Cs2NaSbSe4 (Fddd) / r2SCAN+rVV10 / formation energy per atom -0.9 eV per atom
AgPTe₂ (#166) / r2SCAN+rVV10 / formation energy per atom 0.1 eV per atom
Y2Au5In (P4/mmm) / DFT-r2SCAN / formation energy per atom -0.7 eV per atom
CuVF₆ (#2) / r2SCAN+U / formation energy per atom -2.6 eV per atom
Eu₂ZnN₂ (#139) / DFT-r2SCAN / formation energy per atom -0.9 eV per atom
Ba₂ScPaO₆ (#225) / DFT-PBE / formation energy per atom -3.4 eV per atom
NaIn₂AlF₆ (#225) / DFT-PBE / formation energy per atom -2.6 eV per atom
CaZn(CN)4 (P4/nbm) / DFT-r2SCAN / formation energy per atom -0.1 eV per atom
TiTaCu₃As₄ (#215) / DFT-r2SCAN / formation energy per atom -0.2 eV per atom
Ba₂CeReO₆ (#12) / r2SCAN+U / formation energy per atom -3.0 eV per atom
Li4Zn2(CN2)2C (I-4m2) / DFT-r2SCAN / formation energy per atom -0.4 eV per atom
NaHgBi (#194) / DFT-r2SCAN / formation energy per atom -0.2 eV per atom